Calculations on Ga3PSb2 in P3m1 with WC yield a N(E) within ~0.4 eV of E_F of 0.063 states/eV per atom.

With r2SCAN, we obtain for AuCoCu4Sn6 in P-3m1 (at 10 GPa) a N(E) within ~0.4 eV of E_F of 0.359 states/eV per atom.

With PBEsol, we obtain for Y incorporated on the Sc sublattice (Y_Sc) (5-fold site) in Sc2Te in I4/mmm (1 of 20 replaced) a N(E) within ~0.4 eV of E_F of 0.910 states/eV per atom.

With HSE12, we obtain for GaMg2Ti in P4/mmm a N(E) within ~0.4 eV of E_F of 0.389 states/eV per atom.

Calculations on Hf substituting for Ti in Ti2AlC MAX phase in P63/mmc (1 in 16) with PBEsol yield a N(E) within ~0.4 eV of E_F of 0.386 states/eV per atom.

Calculations on a neutral Y vacancy (V_Y) (3-fold site) in Ir2SbY5 in Fmmm (supercell of 32 atoms) with BEEF-vdW yield a N(E) within ~0.4 eV of E_F of 0.872 states/eV per atom.

Calculations on As incorporated on the S sublattice (As_S) (site 3 of 3) in Mo3S6Se2Ta in P-6m2 (1 of 18 replaced) with HSE06+D3(BJ) yield a N(E) within ~0.4 eV of E_F of 0.237 states/eV per atom.

With SCAN, we obtain for Ga in R-3m a N(E) within ~0.4 eV of E_F of 0.249 states/eV per atom.

With PBEsol, we obtain for LiS2 in Pa-3 a N(E) within ~0.4 eV of E_F of 0.849 states/eV per atom.

With TASK, we obtain for Cd incorporated on the Al sublattice (Cd_Al) (2-fold site) in Al5Rh in I4/mcm (1 of 20 replaced) a N(E) within ~0.4 eV of E_F of 0.275 states/eV per atom.

Calculations on neutral B in an interstitial position (B_i) in As3Ge2SeY6 in P-1 (supercell of 36 atoms) with HSE06 yield a N(E) within ~0.4 eV of E_F of 0.178 states/eV per atom.

Calculations on Al5Ga3N7Sb in P3m1 with HSE06 yield a N(E) within ~0.4 eV of E_F of 0.048 states/eV per atom.